DFT results

formula & symmetry & system & theory & remark & result \\
\hline
O$_{4}$PoSe & Ima2, no. 46 & - & HSE & - & computed E$_{g}$ 4.25 eV \\
Hf3TiSe8 & R-3m & sheet, 1 layer & HSE06+D3 & - & cleavage energy 0.23 J/m2 \\
LaZnSbO & R-3m & - & r²SCAN & - & n(La 5d) per atom summed over filled states 1.4; La 5d-band center vs. VBM (occupied states) -4.44 eV; n(La 4f) per atom summed over filled states 0.2; La 4f-band center vs. VBM (occupied states) -3.44 eV; n(Zn 3d) per atom summed over filled states 10; Zn 3d-band center vs. VBM (occupied states) -7.81 eV \\
Ba2OsO5(OH) & Cm & - & r²SCAN & - & splitting between the top valence band and the next same-spin band 1.57 eV \\
Rh$_{4}$Sn$_{3}$Y$_{2}$ & Cmce, no. 64 & - & r²SCAN & - & optical absorption per unit volume of a small spherical particle in water between 400 and 700 nm 18 μm²/μm³; optical absorption per unit volume of a small spherical particle in water between 700 and 1350 nm 5.8 μm²/μm³ \\
AgBiOSe & P4/nmm, no. 129 & - & r²SCAN & - & hull distance 0.0 meV per atom; atomization energy per atom 3.34 eV per atom; mass per unit volume 8.96 g/cc; energy of formation including the spin-orbit interaction -0.603 eV per atom \\
Hf$_{3}$Sb$_{2}$ & R$\bar{3}$m, no. 166 & - & GGA-PBEsol & - & computed E$_{g}$ 0.00 eV \\
melt-quenched amorphous (Al$_{2}$O$_{3}$)$_{0.84}$(Nb$_{2}$O$_{5}$)$_{0.16}$ & - & - & r²SCAN+rVV10 & a learned potential made the glass & mass density ρ$_{m}$ 3.664 g/cc; Young's modulus E 158.045 GPa; mean cation coordination number 4.904; bond length averaged over all bonds 1.853 Å; formation energy per atom -3.149 eV per atom \\